Calculated properties

According to DFT-PBEsol, the (010) surface of Sr2Ga2Ge [C2/m] (4.2 Å film) has a surface energy σ of 0.8 J/m^2.